PBEsol run on La3Ir2In2Si2 (space group P-4m2, #115) finished: total spin moment per formula unit = 0.00 μB